formula & symmetry & functional & result \\
\hline
AlB2-type NbB$_{2}$ & - & r²SCAN & conventional cell volume (3 atoms) 27.68 Å³ \\
TbFe4Al8 & I4/mmm, tetragonal & r²SCAN & conventional cell volume (26 atoms) 380.1 Å³ \\
GeSiN2O & Cm & PBEsol & conventional cell volume (20 atoms) 256.5 Å³; volume per atom 12.82 Å³ \\
CsCl-type LaIn & Pm-3m & PBEsol & conventional cell volume 59.08 Å³; number of atoms in the cell 2 \\
trigonal InGaSSe & P3m1 & LDA & conventional cell volume 96.70 Å³; number of formula units Z 1 \\
rhombohedral KBiSTe & R3m & r²SCAN & conventional cell volume (hexagonal axes) 383.7 Å³; number of atoms in the cell 12 \\
ScIn2AlN4 & R-3m & OFR2 & conventional cell volume (hexagonal axes) 269.6 Å³; number of atoms in the cell 24; volume per atom 11.23 Å³ \\
tetragonal lead strontium hafnium oxide (PbSrHf$_{2}$O$_{6}$) & P4/mmm & SevenNet-l3i5+D3(BJ) (machine-learned potential) & conventional cell volume 140.5 Å³; number of atoms in the cell 10 \\
tetragonal LiMgAu$_{8}$Zn$_{2}$Ga$_{4}$ & I4/mmm & r²SCAN & conventional cell volume 520.0 Å³; number of atoms in the cell 32 \\
rhombohedral palladium indium tin selenide (Pd$_{3}$InSnSe$_{2}$) & R$\bar{3}$m & r2SCAN+rVV10 & conventional cell volume (hexagonal axes) 411.4 Å³; number of atoms in the cell 21; volume per atom 19.59 Å³ \\
monoclinic copper scandium tungsten oxide (CuScW$_{2}$O$_{8}$) & P2 & PBE+U & conventional cell volume (Z = 1) 142.5 Å³ \\
Ru2Co2Ni & R3m & PBEsol & conventional cell volume (hexagonal axes) 177.4 Å³; number of atoms in the cell 15 \\
Li2Au & I4/mcm & r²SCAN & conventional cell volume 214.2 Å³; number of formula units Z 4 \\
tetragonal intermetallic CaPd$_{3}$ & I4/mmm & r²SCAN & conventional cell volume (16 atoms) 274.1 Å³; volume per atom 17.13 Å³ \\
orthorhombic intermetallic Ta$_{2}$Ag & Fmmm & PBEsol & conventional cell volume (Z = 4) 207.1 Å³ \\
cubic radium gallium tantalum oxide (Ra$_{2}$GaTaO$_{6}$) & Fm$\bar{3}$m & r²SCAN & conventional cell volume 546.4 Å³; number of atoms in the cell 40; volume per atom 13.66 Å³ \\
tetragonal sodium lithium gallium iodide (Na$_{2}$LiGaI$_{4}$) & I4/mmm & r²SCAN & conventional cell volume (Z = 2) 526.0 Å³ \\
monoclinic K$_{2}$Zn$_{2}$STe$_{2}$ & C2/m & PET-OMAD-S (machine-learned potential) & conventional cell volume (Z = 2) 405.9 Å³; volume per atom 29.00 Å³ \\
rhombohedral scandium indium aluminum nitride (Sc$_{2}$InAlN$_{4}$) & R3m & PBEsol & conventional cell volume (hexagonal axes, 24 atoms) 259.9 Å³; volume per atom 10.83 Å³ \\
rhombohedral TlBO$_{2}$ & R$\bar{3}$ & r2SCAN+rVV10 & conventional cell volume (hexagonal axes, Z = 18) 1125 Å³ \\
Zn3CdSSeTe2 & Cm & vdW-DF2 & conventional cell volume (16 atoms) 469.4 Å³ \\
rhombohedral Bi$_{2}$Ti$_{3}$(PO$_{4}$)$_{6}$ & R3 & r²SCAN & conventional cell volume (hexagonal axes) 1380 Å³; number of atoms in the cell 105 \\
tetragonal intermetallic Pb$_{5}$Sn$_{3}$ & P4/mmm & HSE06 & conventional cell volume 236.8 Å³; number of atoms in the cell 8 \\
tetragonal rhodium palladium phosphide (RhPdP) & P4/nmm & SCAN+rVV10 & conventional cell volume (Z = 2) 84.60 Å³ \\